Simulation summary

B2 ScAu
functional: LAK
cell length a: 3.426 angstrom
measured: a = 3.37 Å (CsCl type, 298 K)